DFT (LDA) predicts that CoCuSn2 in P-3m1, No. 164 has a unit cell volume of 66.75 Å³, a number of formula units Z of 1 and a volume per atom of 16.69 Å³. DFT-PBEsol predicts that Ag3BiS4 in I-42m, No. 121 has a cell volume (16 atoms) of 383.7 Å³.